Calculated properties

Rb2TcF6 in P-3m1 by r²SCAN => constant-volume specific heat capacity at 298 K 0.507 J/g·K
Ba2ZnBiP in P21/m by r²SCAN+rVV10 => constant-volume specific heat capacity at 298 K 0.207 J/g·K
TmWO4Cl in P-1 by r²SCAN => constant-volume specific heat capacity at 298 K 0.303 J/g·K
K2SrP2O6 in C2/m by r²SCAN => constant-volume specific heat capacity at 298 K 0.626 J/g·K
TeO3 (tellurium trioxide) in P6322 by r²SCAN => constant-volume specific heat capacity at 298 K 0.403 J/g·K
Ag2Al2SeS3 in C2 by r²SCAN => constant-volume specific heat capacity at 298 K 0.399 J/g·K
LiFeSi2O6 in P21/c by r²SCAN+U => constant-volume specific heat capacity at 298 K 0.763 J/g·K
Ca2Al2O5 (dicalcium aluminate) in Ima2 by r²SCAN => constant-volume specific heat capacity at 298 K 0.760 J/g·K
BaCu(CO3)F2 in P63/m by r²SCAN => constant-volume specific heat capacity at 298 K 0.489 J/g·K
SrTiTeO6 in P312 by r²SCAN => constant-volume specific heat capacity at 298 K 0.462 J/g·K
SrMoO4 in Cmcm by r²SCAN => constant-volume specific heat capacity at 298 K 0.463 J/g·K
BiCdO3 in R3 by r²SCAN => constant-volume specific heat capacity at 298 K 0.287 J/g·K